First-principles data

Compound  Space group  Functional  Result
PbSb(BF4)F6  P1  r2SCAN+rVV10  conventional cell volume 179.4 Å³; number of formula units Z 1; volume per atom 13.80 Å³
TlBiHgF6  P-31c  r2SCAN  conventional cell volume (Z = 2) 366.3 Å³